r²SCAN gives HfCu4Au (F-43m) an energy above hull (E_hull) of 0.0 meV per atom, an energy of cohesion of 4.51 eV per atom, a density of states at the Fermi energy of 0.57 per eV per atom, a bare Sommerfeld coefficient of 8.04 mJ/(mol K²), a ρ_calc of 12.79 g/cm^3 and a ΔE_f with SOC of -0.292 eV per atom. r²SCAN predicts that ZnP2N4 (R-3) has a vibrational entropy S_vib at T = 50 K of 2.1 J/(mol K), a vibrational entropy S_vib at T = 100 K of 14.7 J/(mol K), a vibrational entropy S_vib at T = 200 K of 47.6 J/(mol K), a vibrational entropy S_vib at T = 298 K of 81.9 J/(mol K), a vibrational entropy S_vib at T = 600 K of 168.7 J/(mol K) and a vibrational entropy S_vib at T = 1000 K of 247.8 J/(mol K). r²SCAN predicts that VFeCoZn (F-43m) has an energy above hull (E_hull) of 110 meV per atom, an energy of cohesion of 3.94 eV per atom, a density of states at the Fermi energy of 0.40 per eV per atom, a bare Sommerfeld coefficient of 3.76 mJ/(mol K²) and a ρ_calc of 8.07 g/cm^3. r²SCAN predicts that V4ZnSnC2 (P-6m2) has an energy above hull (E_hull) of 51 meV per atom, an energy of cohesion of 5.21 eV per atom, a density of states at the Fermi energy of 0.41 per eV per atom, a bare Sommerfeld coefficient of 7.76 mJ/(mol K²), a ρ_calc of 6.74 g/cm^3 and a ΔE_f with SOC of -0.382 eV per atom. r²SCAN gives HfNiPd (Amm2) an energy above hull (E_hull) of 101 meV per atom, an energy of cohesion of 5.61 eV per atom, a density of states at the Fermi energy of 0.37 per eV per atom, a bare Sommerfeld coefficient of 2.61 mJ/(mol K²), a ρ_calc of 12.4 g/cm^3 and a ΔE_f with SOC of -0.573 eV per atom. PBEsol+DMFT gives DyNi2O6 (P-31m) a γ of 29.844 mJ/(mol K²). r²SCAN predicts that Ga2SbP (I-42d) has a vibrational entropy S_vib at T = 50 K of 14.4 J/(mol K), a vibrational entropy S_vib at T = 100 K of 42.8 J/(mol K), a vibrational entropy S_vib at T = 200 K of 92.0 J/(mol K), a vibrational entropy S_vib at T = 298 K of 126.8 J/(mol K), a vibrational entropy S_vib at T = 600 K of 193.2 J/(mol K) and a vibrational entropy S_vib at T = 1000 K of 243.6 J/(mol K). r²SCAN+rVV10 predicts that Sn6As2Te3S (C2/m) has an energy above hull (E_hull) of 55 meV per atom, an energy of cohesion of 3.33 eV per atom, a density of states at the Fermi energy of 0.42 per eV per atom, a bare Sommerfeld coefficient of 11.8 mJ/(mol K²), a ρ_calc of 6.48 g/cm^3 and a ΔE_f with SOC of -0.196 eV per atom. r²SCAN gives Ca4RuGa (C2/c) an energy above hull (E_hull) of 74 meV per atom, an energy of cohesion of 3.05 eV per atom, a density of states at the Fermi energy of 0.37 per eV per atom, a bare Sommerfeld coefficient of 5.28 mJ/(mol K²) and a ρ_calc of 3.37 g/cm^3. r²SCAN predicts that Ti6TaIn5 (Cmmm) has an energy above hull (E_hull) of 41 meV per atom, an energy of cohesion of 4.20 eV per atom, a density of states at the Fermi energy of 0.52 per eV per atom, a bare Sommerfeld coefficient of 14.6 mJ/(mol K²), a ρ_calc of 7.59 g/cm^3 and a ΔE_f with SOC of -0.199 eV per atom. r²SCAN predicts that ScZrNi2 (Fm-3m) has a lowest zone-center optical phonon frequency (negative if imaginary) of 61.47 cm⁻¹, a directionally averaged linear coefficient of thermal expansion (CTE) at room temperature of 16.14 ppm/°C, an average Grüneisen parameter at room temperature of 2.519, a C_p at room temperature of 101.60 J/(mol K) and an entropy at 298.15 K of 163.24 J/(mol K). r²SCAN+rVV10 predicts that AgNbTe2 (Cm) has an energy above hull (E_hull) of 93 meV per atom, an energy of cohesion of 4.05 eV per atom, a density of states at the Fermi energy of 0.23 per eV per atom, a bare Sommerfeld coefficient of 2.12 mJ/(mol K²), a ρ_calc of 7.72 g/cm^3 and a ΔE_f with SOC of -0.310 eV per atom. r²SCAN predicts that Sc8RuGa2 (C2/m) has an energy above hull (E_hull) of 36 meV per atom, an energy of cohesion of 4.42 eV per atom, a density of states at the Fermi energy of 0.70 per eV per atom, a bare Sommerfeld coefficient of 18.3 mJ/(mol K²) and a ρ_calc of 4.30 g/cm^3. r²SCAN, harmonic predicts that TiTaAuB (Cmcm) has an upper edge divided by lower edge of the lowest-frequency gap in the r2SCAN phonon spectrum (set to 1 without a gap) of 1.22, an E_ZPE (r2SCAN) of 49.4 meV per atom and a vibrational entropy S_vib at 298 K (r2SCAN) of 106.4 J/(mol K). r²SCAN, harmonic, at constant volume predicts that MgSnO2F2 (Pmmm) (element: Sn) has a harmonic phonon specific heat C_ph at 298 K using the r2SCAN functional of 116.4 J/(mol K). r²SCAN predicts that MgHf4InN2 (P-6m2) has an energy above hull (E_hull) of 53 meV per atom, an energy of cohesion of 5.93 eV per atom, a density of states at the Fermi energy of 0.43 per eV per atom, a bare Sommerfeld coefficient of 8.16 mJ/(mol K²), a ρ_calc of 10.77 g/cm^3 and a ΔE_f with SOC of -1.039 eV per atom. PET-OMAD-S (machine-learned potential) predicts that In5P3As2 (I-4m2) has a lowest zone-center optical phonon frequency (negative if imaginary) of 45.03 cm⁻¹, a directionally averaged linear coefficient of thermal expansion (CTE) at room temperature of 4.216 ppm/°C, an average Grüneisen parameter at room temperature of 0.528, a C_p at room temperature of 231.6 J/(mol K) and an entropy at 298.15 K of 357.8 J/(mol K). r²SCAN+rVV10 predicts that KZnSb (P63/mmc) has a vibrational entropy S_vib at T = 50 K of 21.0 J/(mol K), a vibrational entropy S_vib at T = 100 K of 54.0 J/(mol K), a vibrational entropy S_vib at T = 200 K of 99.0 J/(mol K), a vibrational entropy S_vib at T = 298 K of 127.5 J/(mol K), a vibrational entropy S_vib at T = 600 K of 179.1 J/(mol K) and a vibrational entropy S_vib at T = 1000 K of 216.9 J/(mol K). PBEsol+DMFT predicts that Mg2NiAl (P6_3/mmc) has a γ of 3.468 mJ/(mol K²). In the lab, SrSO4 (celestine, Pnma) shows a standard entropy of 121.7 J/(mol K) (298 K). r²SCAN predicts that SrSO4 (P2_1/c) has a vibrational entropy S_vib at T = 50 K of 10.2 J/(mol K), a vibrational entropy S_vib at T = 100 K of 36.0 J/(mol K), a vibrational entropy S_vib at T = 200 K of 82.8 J/(mol K), a vibrational entropy S_vib at T = 298 K of 118.8 J/(mol K), a vibrational entropy S_vib at T = 600 K of 199.2 J/(mol K) and a vibrational entropy S_vib at T = 1000 K of 268.8 J/(mol K). r²SCAN, harmonic, at constant volume predicts that CaHfN2 (R-3m) has a harmonic phonon specific heat C_ph at 298 K using the r2SCAN functional of 78.8 J/(mol K). PBEsol+DMFT at 600 K with a fixed double counting gives Zr2VC3 (Immm) a DMFT magnetic-ion character of the band-edge states (lesser of the two edge values, 0 if there is no gap or a broad band defines it) of 0.00 % and an electronic heat capacity coefficient by DMFT of 6.54 mJ/(mol K²). PBEsol+DMFT gives h-TiAl2 a γ of 3.165 mJ/(mol K²). PBEsol+DMFT gives ScCo3B2 (P6/mmm) a γ of 8.478 mJ/(mol K²). r²SCAN gives Y2IrSi2 (P4/mbm) an energy above hull (E_hull) of 33 meV per atom, an energy of cohesion of 5.95 eV per atom, a density of states at the Fermi energy of 0.49 per eV per atom, a bare Sommerfeld coefficient of 5.70 mJ/(mol K²), a ρ_calc of 7.49 g/cm^3 and a ΔE_f with SOC of -1.008 eV per atom. r²SCAN predicts that CaZn2Si2O7·H2O (Aea2) has a vibrational entropy S_vib at T = 50 K of 15 J/(mol K), a vibrational entropy S_vib at T = 100 K of 60 J/(mol K), a vibrational entropy S_vib at T = 200 K of 159 J/(mol K), a vibrational entropy S_vib at T = 298 K of 244 J/(mol K), a vibrational entropy S_vib at T = 600 K of 441 J/(mol K) and a vibrational entropy S_vib at T = 1000 K of 609 J/(mol K). r²SCAN gives ZrTi4S8 (R-3m) an energy above hull (E_hull) of 21 meV per atom, an energy of cohesion of 5.35 eV per atom, a density of states at the Fermi energy of 0.53 per eV per atom, a bare Sommerfeld coefficient of 16.1 mJ/(mol K²) and a ρ_calc of 3.65 g/cm^3. r²SCAN gives Sr2YZn6 (P6/mmm) an energy above hull (E_hull) of 65 meV per atom, an energy of cohesion of 2.11 eV per atom, a density of states at the Fermi energy of 0.75 per eV per atom, a bare Sommerfeld coefficient of 15.84 mJ/(mol K²) and a ρ_calc of 5.27 g/cm^3. r²SCAN gives KNb(PO4)2 (C2/c) a vibrational entropy S_vib at T = 50 K of 22 J/(mol K), a vibrational entropy S_vib at T = 100 K of 64 J/(mol K), a vibrational entropy S_vib at T = 200 K of 148 J/(mol K), a vibrational entropy S_vib at T = 298 K of 218 J/(mol K), a vibrational entropy S_vib at T = 600 K of 380 J/(mol K) and a vibrational entropy S_vib at T = 1000 K of 521 J/(mol K). PBEsol+DMFT predicts that RuAl7 (P2/m) has a γ of 8.160 mJ/(mol K²). PBEsol+DMFT predicts that Co2Ag3Al3 (Cm) has a γ of 22.400 mJ/(mol K²). r²SCAN gives LaCu4Ga (Cmmm) an energy above hull (E_hull) of 8 meV per atom, an energy of cohesion of 4.00 eV per atom, a density of states at the Fermi energy of 0.48 per eV per atom, a bare Sommerfeld coefficient of 6.78 mJ/(mol K²) and a ρ_calc of 7.95 g/cm^3.